{"formula": "C8H8Cl2N4Zn", "sg": "Ccce", "case": "electrons", "xc": "HSE06 + SOC", "Seebeck coefficient S at T = 600 K and doping concentration 1e+18 cm⁻³ [μV K⁻¹]": -720, "Seebeck coefficient S at T = 600 K and doping concentration 1e+19 cm⁻³ [μV K⁻¹]": -522, "Seebeck coefficient S at T = 600 K and doping concentration 1e+20 cm⁻³ [μV K⁻¹]": -325, "Seebeck coefficient S at T = 600 K and doping concentration 1e+21 cm⁻³ [μV K⁻¹]": -133}
{"formula": "thortveitite (Sc₂Si₂O₇)", "case": "-1.5% biaxial strain in the (100) plane", "xc": "r²SCAN", "lowest q = 0 optical phonon frequency ν_opt (minus sign if imaginary) [cm^-1]": 137.2, "average electronic part of the relative permittivity": 3.346, "orientationally averaged refractive index in the long-wavelength limit": 1.829, "observed": "unstrained Sc2Si2O7 (thortveitite, C2/m): refractive index 1.756 (single crystal, at 589 nm, least principal value)"}